Calculated properties

formula  space group  system  theory  remark  result
Sr$_{6}$Cu$_{3}$P$_{5}$  P4$_{2}$mc  -  r2SCAN+rVV10  -  conduction-band density-of-states effective mass 0.76 m_0; effective density of states for electrons at T = 300 K 1.7e+19 per cm³; energy separation to the next conduction band 0.06 eV; hole effective mass 7.3 m_0; hole DOS mass m$_{dh}$ 8.1 m_0; valence band effective density of states N$_{v}$ at 300 K 5.8e+20 per cm³
CaAu$_{2}$O$_{4}$  I4$_{1}$/a  at 600 K  r²SCAN  -  lattice thermal conductivity 5.4 W/m-K; lattice thermal conductivity κ$_{l}$ in the absence of isotopic disorder 5.4 W/m-K; lattice thermal conductivity κ$_{L}$ for 100 nm grains 3.7 W/m-K; phonon thermal diffusivity D$_{ph}$ 1.8 mm²/s; constant-volume volumetric heat capacity ρc_v 2.97 MJ/(m³ K); mode-heat-capacity-weighted average anharmonic linewidth as a percentage of frequency 2.3
Sn$_{4}$As$_{7}$N  R3  -  GGA-PBEsol  -  lowest Γ-point phonon frequency excluding acoustic modes (imaginary reported as negative) 30.13 1/cm
TiRuIrIn  F-43m  holes  r2SCAN + spin-orbit coupling  The undoped crystal's own electrons and holes change the coefficient by 10 μV/K or more up to 10²⁰ per cm³ at 300 K, up to 10²⁰ at 600 K and up to 10²⁰ at 900 K, and the second set's often at heavier doping and lower temperature too. Those values, of which some even have their sign reversed, hang on the overlap, and on giving electrons and holes the same relaxation time. HSE06 gives these bands a gap of 0.26 eV  S at carrier concentration 1e+18 cm⁻³ and T = 900 K 9 uV/K; S at carrier concentration 1e+19 cm⁻³ and T = 900 K 11 uV/K; S at carrier concentration 1e+20 cm⁻³ and T = 900 K 25 uV/K; S at carrier concentration 1e+21 cm⁻³ and T = 900 K 54 uV/K
amorphous SiO2  -  Se on Si's site, mean over sites  HSE06  this method missed its lab check; a learned potential made the glass; HSE06 spreads holes too much in silica; only 3 of 6 sites gave a value; often inside a band  ε$_{vert}$(+1→+2) − E$_{VBM}$ -1.31 eV; vertical transition level (+1 → +2), depth below the conduction band minimum 8.80 eV
Ge$_{2}$O$_{3}$(TeO$_{3}$)  P31m  -  r²SCAN  -  crystal density 6.13 g/cc; energy above the convex hull of competing phases 113 meV per atom; cohesion energy 4.47 eV/atom
Li$_{4}$CuZnGa$_{2}$  P-4m2  -  r²SCAN  -  unscreened plasma frequency 7.28 eV; v$_{F}$,rms 10.2 ×10⁵ m/s; interconnect figure of merit ρλ 9.73 ×10⁻¹⁶ Ω m²; ω$_{p}$,min 6.95 eV; max. plasma freq. 7.45 eV; ρλ along the most favorable axis 9.28 ×10⁻¹⁶ Ω m²
Ca$_{2}$RhPt$_{3}$Ge$_{4}$  P-4m2  -  r²SCAN  metallic, and in good metals electrons carry most of the heat  bulk/shear modulus ratio 2.85; v$_{l}$ 4.39 km/s; transverse wave speed c$_{T}$ 2.15 km/s; average elastic wave velocity v$_{m}$ 2.41 km/s; Θ$_{D}$ 272 K; minimum phonon thermal conductivity 0.69 W/m-K
BaPt$_{2}$Bi$_{2}$  I4/mmm  -  r2SCAN+rVV10  -  bare intraband plasma frequency ħω_p 4.80 eV; smallest principal value of unscreened ħω_p 3.16 eV; lowest plasmon excitation energy 10.85 eV; plasmonic FOM (−Re ε/Im ε) at 633 nm 0.49; solar absorptivity of the opaque material 39 %; fraction of daylight transmitted by a 10-nm-thick film 41 %
Au$_{2}$HfTe$_{3}$  C2/m  -  HSE06 + spin-orbit coupling  -  σ/τ (undoped, 600 K) 0.010 ×10¹⁸ per Ω m s; σ/τ (undoped, 900 K) 0.19 ×10¹⁸ per Ω m s
Ba$_{3}$Ga(BO$_{3}$)$_{3}$  R-3  -  r²SCAN  -  Ba RMS displacement per axis at 298 K 0.082 Å; Ga RMS displacement per axis at 298 K 0.070 Å; B RMS displacement per axis at 298 K 0.076 Å; O RMS displacement per axis at 298 K 0.088 Å
Sr$_{2}$Rh$_{2}$ZnGa  Ibam  -  r²SCAN  -  imaginary part of the interband dielectric function at 3 eV 8.5; imaginary part of the interband dielectric function at 5 eV 2.8
SnTeO$_{4}$  Pnc2  -  r²SCAN  -  energy above hull (E$_{hull}$) 119 meV per atom; cohesion energy 4.17 eV/atom; crystal density 6.45 g/cc; E$_{form}$ (SOC) -1.340 eV/atom
GeSiCSn  I2$_{1}$2$_{1}$2$_{1}$  +1% uniaxial strain along [010]  HSE06  -  average volume per atom 17.9 Å³ per atom
V$_{5}$Cr  Cmmm  -  r²SCAN  -  average volume per atom 13.0 Å³ per atom
Fr2SrCaBi2  Pmc21  -  r2SCAN+rVV10  -  crystal density 6.23 g/cc
CdSc$_{2}$Se$_{4}$  P-42m  -  GGA-PBEsol  -  calculated energy gap 1.68 eV
TaTiPtSe6  Cm  at 1 GPa  HSE06  -  density of states within about 0.2 eV of the Fermi energy 0.281 states/eV per atom
cubic HfO$_{2}$(111)/HgI$_{2}$(001) stack  -  -  r2SCAN+rVV10 with HSE06 band edges  -  barrier height for holes going from HfO$_{2}$ to HgI$_{2}$ -1.15 eV; barrier height for electrons going from HgI$_{2}$ to HfO$_{2}$ 2.51 eV
Rb$_{6}$NbI$_{12}$  R-3  -  r2SCAN+rVV10  -  average volume per atom 54.1 Å³ per atom
Sc12Ni6Te  Im-3  -  r²SCAN  -  scandium 3d occupation number per atom 1.9; scandium 3d band centre (filled states only, Fermi level at zero) -1.51 eV; nickel 3d occupation number per atom 8.9; nickel 3d band centre (filled states only, Fermi level at zero) -2.26 eV; tellurium 5s occupation number per atom 1.7; tellurium 5s band centre (filled states only, Fermi level at zero) -12.96 eV
Pt$_{3}$Au/amorphous HfSiO$_{4}$ stack  -  -  r²SCAN  a learned potential made the glass; this method failed a lab check: effective work function on HfO₂  effective metal work function 5.43 eV
Ga$_{3}$AlN$_{4}$  Pm  substitutional O impurity at the N site, site 1b at 0.87 0.5 0.16  r2SCAN with HSE06 band edges  -  charge-state transition level (0/+1) referenced to the VBM 3.68 eV; donor ionization energy (0/+1) 0.04 eV
Tl3CeBi2S6  C2/m  -  r2SCAN+rVV10  -  width of the fully spin-polarized energy window below the VBM 1.11 eV; energy of the other spin channel's band edge above the conduction band minimum 0.03 eV